r²SCAN+U+rVV10 predicts that Rb2TlVCl6 (P21/m) has a Vzz at the Tl nucleus of -5.66 ×10²¹ V/m², an asymmetry parameter η of the Tl EFG tensor of 0.58, a Vzz at the V nucleus of 7.44 ×10²¹ V/m², an asymmetry parameter η of the V EFG tensor of 0.12, an absolute value of the nuclear quadrupole coupling constant of vanadium of 9.35 MHz and a highest pure quadrupole resonance frequency of vanadium of 2.00 MHz.
r2SCAN gives Ca2Rh5SnSi2 (P4/mbm, no. 127) a Vzz at the Si nucleus of -1.93 ×10²¹ V/m² and an asymmetry parameter η of the Si EFG tensor of 0.46.
r2SCAN predicts that Pd2Pt5Al (I4/mmm, no. 139) has a Vzz at the Pd nucleus of 0.23 ×10²¹ V/m², an asymmetry parameter η of the Pd EFG tensor of 0.00, an absolute value of the nuclear quadrupole coupling constant of palladium of 3.71 MHz, a highest pure quadrupole resonance frequency of palladium of 1.11 MHz, a Vzz at the Al nucleus of -0.57 ×10²¹ V/m² and an asymmetry parameter η of the Al EFG tensor of 0.00.
r2SCAN predicts that ZrTi5Co6 (Cmmm) has a Vzz at the Zr nucleus of -0.16 ×10²¹ V/m², an asymmetry parameter η of the Zr EFG tensor of 0.97, an absolute value of the nuclear quadrupole coupling constant of zirconium of 0.670 MHz and a highest pure quadrupole resonance frequency of zirconium of 0.178 MHz.
r²SCAN+U+rVV10 predicts that LiSrMnCl6 (C2) has a Vzz at the Li nucleus of 0.07 ×10²¹ V/m², an asymmetry parameter η of the Li EFG tensor of 0.49, an absolute value of the nuclear quadrupole coupling constant of lithium of 0.067 MHz, a highest pure quadrupole resonance frequency of lithium of 0.035 MHz, a Vzz at the Sr nucleus of -2.60 ×10²¹ V/m² and an asymmetry parameter η of the Sr EFG tensor of 0.54.
r2SCAN gives Cu6Zn8Ga (R-3, no. 148) a Vzz at the Cu nucleus of -1.41 ×10²¹ V/m², an asymmetry parameter η of the Cu EFG tensor of 0.22, an absolute value of the nuclear quadrupole coupling constant of copper of 7.49 MHz, a highest pure quadrupole resonance frequency of copper of 3.78 MHz, a Vzz at the Ga nucleus of 12.8 ×10²¹ V/m² and an asymmetry parameter η of the Ga EFG tensor of 0.00.
r2SCAN gives GdIr4B4 (P4_2/n, no. 86) a Vzz at the Gd nucleus of 12.8 ×10²¹ V/m², an asymmetry parameter η of the Gd EFG tensor of 0.00, an absolute value of the nuclear quadrupole coupling constant of gadolinium of 394 MHz, a highest pure quadrupole resonance frequency of gadolinium of 197 MHz, a Vzz at the B nucleus of 1.38 ×10²¹ V/m² and an asymmetry parameter η of the B EFG tensor of 0.66.
r2SCAN gives Ba2Zn2Ga3 (C2/m, no. 12) a Vzz at the Ba nucleus of -6.95 ×10²¹ V/m², an asymmetry parameter η of the Ba EFG tensor of 0.81, an absolute value of the nuclear quadrupole coupling constant of barium of 39.7 MHz, a highest pure quadrupole resonance frequency of barium of 21.9 MHz, a Vzz at the Zn nucleus of 5.34 ×10²¹ V/m² and an asymmetry parameter η of the Zn EFG tensor of 0.77.
r2SCAN gives Sr3WN3 (P6_3/m, no. 176) a Vzz at the Sr nucleus of 3.96 ×10²¹ V/m², an asymmetry parameter η of the Sr EFG tensor of 0.25, an absolute value of the nuclear quadrupole coupling constant of strontium of 29.2 MHz, a highest pure quadrupole resonance frequency of strontium of 4.85 MHz, a Vzz at the W nucleus of 78.6 ×10²¹ V/m² and an asymmetry parameter η of the W EFG tensor of 0.00.
r2SCAN gives CaGa (I4/mmm) a Vzz at the Ga nucleus of -0.89 ×10²¹ V/m², an asymmetry parameter η of the Ga EFG tensor of 0.54, an absolute value of the nuclear quadrupole coupling constant of gallium of 3.69 MHz and a highest pure quadrupole resonance frequency of gallium of 1.93 MHz.
r²SCAN+U+rVV10 predicts that HgMnCl4 (R-3m) has a Vzz at the Mn nucleus of 1.43 ×10²¹ V/m², an asymmetry parameter η of the Mn EFG tensor of 0.00, an absolute value of the nuclear quadrupole coupling constant of manganese of 11.4 MHz and a highest pure quadrupole resonance frequency of manganese of 3.43 MHz.
r2SCAN predicts that ordered Hf0.5Zr0.5Pd2Ga (P-6m2, no. 187) has a Vzz at the Hf nucleus of -15.1 ×10²¹ V/m², an asymmetry parameter η of the Hf EFG tensor of 0.00, an absolute value of the nuclear quadrupole coupling constant of hafnium of 1233 MHz, a highest pure quadrupole resonance frequency of hafnium of 264 MHz, a Vzz at the Zr nucleus of -6.19 ×10²¹ V/m² and an asymmetry parameter η of the Zr EFG tensor of 0.00.
r2SCAN predicts that Sc2RuZn3 (R-3m, no. 166) has a Vzz at the Sc nucleus of 2.10 ×10²¹ V/m², an asymmetry parameter η of the Sc EFG tensor of 0.00, an absolute value of the nuclear quadrupole coupling constant of scandium of 11.2 MHz, a highest pure quadrupole resonance frequency of scandium of 2.39 MHz, a Vzz at the Ru nucleus of -0.04 ×10²¹ V/m² and a Vzz at the Zn nucleus of -6.31 ×10²¹ V/m².
r2SCAN predicts that Zn5Ga8Al (I-4) has a Vzz at the Al nucleus of -1.64 ×10²¹ V/m², an asymmetry parameter η of the Al EFG tensor of 0.00, an absolute value of the nuclear quadrupole coupling constant of aluminum of 5.80 MHz and a highest pure quadrupole resonance frequency of aluminum of 1.74 MHz.
r2SCAN predicts that MgZrPd2Cu2Al2 (P-4m2, no. 115) has a Vzz at the Cu nucleus of 1.23 ×10²¹ V/m², an asymmetry parameter η of the Cu EFG tensor of 0.69, an absolute value of the nuclear quadrupole coupling constant of copper of 6.56 MHz and a highest pure quadrupole resonance frequency of copper of 3.53 MHz.
r²SCAN+U predicts that SrMn3(AsO4)3 (Imma, no. 74) has a Vzz at the Sr nucleus of -4.15 ×10²¹ V/m², an asymmetry parameter η of the Sr EFG tensor of 0.38, an absolute value of the nuclear quadrupole coupling constant of strontium of 30.6 MHz and a highest pure quadrupole resonance frequency of strontium of 5.05 MHz.
r2SCAN gives Y2ZrIr2 (Immm, no. 71) a Vzz at the Y nucleus of 4.48 ×10²¹ V/m², an asymmetry parameter η of the Y EFG tensor of 0.85, a Vzz at the Zr nucleus of 14.1 ×10²¹ V/m², an asymmetry parameter η of the Zr EFG tensor of 0.66, an absolute value of the nuclear quadrupole coupling constant of zirconium of 60.1 MHz and a highest pure quadrupole resonance frequency of zirconium of 16.8 MHz.
r2SCAN predicts that CoNi6Pt5 (Immm) has a Vzz at the Co nucleus of -2.54 ×10²¹ V/m² and an absolute value of the nuclear quadrupole coupling constant of cobalt of 25.8 MHz.
r²SCAN+U gives Sr3Co2WO9 (C2/m, no. 12) a Vzz at the W nucleus of -2.35 ×10²¹ V/m² and an asymmetry parameter η of the W EFG tensor of 0.31.
r2SCAN gives RbSO4F (P-1, no. 2) a Vzz at the Rb nucleus of -2.02 ×10²¹ V/m², an asymmetry parameter η of the Rb EFG tensor of 0.80, an absolute value of the nuclear quadrupole coupling constant of rubidium of 6.53 MHz, a highest pure quadrupole resonance frequency of rubidium of 3.60 MHz, a Vzz at the S nucleus of 7.78 ×10²¹ V/m² and an asymmetry parameter η of the S EFG tensor of 0.02.
r²SCAN+rVV10 gives Tl3In3GeBr8 (R-3m, no. 166) a Vzz at the Tl nucleus of 6.11 ×10²¹ V/m², an asymmetry parameter η of the Tl EFG tensor of 0.45, a Vzz at the In nucleus of 2.34 ×10²¹ V/m², an asymmetry parameter η of the In EFG tensor of 0.40, an absolute value of the nuclear quadrupole coupling constant of indium of 43.6 MHz and a highest pure quadrupole resonance frequency of indium of 7.18 MHz.
r²SCAN+U+rVV10 predicts that InCrVCl6 (P312, no. 149) has a Vzz at the Cl nucleus of -10.4 ×10²¹ V/m², an asymmetry parameter η of the Cl EFG tensor of 0.84, an absolute value of the nuclear quadrupole coupling constant of chlorine of 20.5 MHz and a highest pure quadrupole resonance frequency of chlorine of 11.4 MHz.
r2SCAN predicts that Cu6GaO8Cl (Fm-3m, no. 225) has a Vzz at the Cu nucleus of -7.11 ×10²¹ V/m², an asymmetry parameter η of the Cu EFG tensor of 0.12, an absolute value of the nuclear quadrupole coupling constant of copper of 37.8 MHz, a highest pure quadrupole resonance frequency of copper of 19.0 MHz, a Vzz at the Ga nucleus of 3.57 ×10²¹ V/m² and an asymmetry parameter η of the Ga EFG tensor of 0.77.
r2SCAN predicts that K3NbO(HF2)F5 (C2/c) has a Vzz at the Nb nucleus of -15.5 ×10²¹ V/m², an asymmetry parameter η of the Nb EFG tensor of 0.13, an absolute value of the nuclear quadrupole coupling constant of niobium of 120 MHz, a highest pure quadrupole resonance frequency of niobium of 19.9 MHz, a Vzz at the O nucleus of -5.45 ×10²¹ V/m² and an asymmetry parameter η of the O EFG tensor of 0.05.
r²SCAN+rVV10 gives Cs2In2Br5 (Ima2) a Vzz at the Cs nucleus of -2.61 ×10²¹ V/m², an asymmetry parameter η of the Cs EFG tensor of 0.80, an absolute value of the nuclear quadrupole coupling constant of cesium of 0.216 MHz and a highest pure quadrupole resonance frequency of cesium of 0.043 MHz.
r2SCAN predicts that Sc4MgPd5 (P4/mmm, no. 123) has a Vzz at the Mg nucleus of 0.16 ×10²¹ V/m², an asymmetry parameter η of the Mg EFG tensor of 0.00, an absolute value of the nuclear quadrupole coupling constant of magnesium of 0.773 MHz and a highest pure quadrupole resonance frequency of magnesium of 0.232 MHz.
r2SCAN predicts that ZrTaC2 (R-3m, no. 166) has a Vzz at the Zr nucleus of 0.89 ×10²¹ V/m², an asymmetry parameter η of the Zr EFG tensor of 0.00, an absolute value of the nuclear quadrupole coupling constant of zirconium of 3.79 MHz, a highest pure quadrupole resonance frequency of zirconium of 1.14 MHz, a Vzz at the Ta nucleus of -4.90 ×10²¹ V/m² and an asymmetry parameter η of the Ta EFG tensor of 0.00.
r2SCAN predicts that Ac2H5 (I4_1/amd, no. 141) has a Vzz at the Ac nucleus of 4.29 ×10²¹ V/m² and an asymmetry parameter η of the Ac EFG tensor of 0.12.
r²SCAN+rVV10 gives C4H7BF2N2O2 (P2_1/c, no. 14) a Vzz at the B nucleus of 0.42 ×10²¹ V/m², an asymmetry parameter η of the B EFG tensor of 0.36, an absolute value of the nuclear quadrupole coupling constant of boron of 0.416 MHz and a highest pure quadrupole resonance frequency of boron of 0.213 MHz.
r2SCAN predicts that TiPdCu4 (F-43m, no. 216) has a Vzz at the Ti nucleus of 0.00 ×10²¹ V/m², a Vzz at the Pd nucleus of 0.00 ×10²¹ V/m², a Vzz at the Cu nucleus of -2.73 ×10²¹ V/m², an asymmetry parameter η of the Cu EFG tensor of 0.00, an absolute value of the nuclear quadrupole coupling constant of copper of 14.5 MHz and a highest pure quadrupole resonance frequency of copper of 7.27 MHz.
r2SCAN predicts that Nb12Ge3As (Pmmm, no. 47) has a Vzz at the As nucleus of 0.19 ×10²¹ V/m², an asymmetry parameter η of the As EFG tensor of 0.03, an absolute value of the nuclear quadrupole coupling constant of arsenic of 1.46 MHz and a highest pure quadrupole resonance frequency of arsenic of 0.730 MHz.
r2SCAN gives Y2CoPtAl4 (Amm2, no. 38) a Vzz at the Co nucleus of -1.67 ×10²¹ V/m², an asymmetry parameter η of the Co EFG tensor of 0.19, an absolute value of the nuclear quadrupole coupling constant of cobalt of 16.9 MHz and a highest pure quadrupole resonance frequency of cobalt of 3.62 MHz.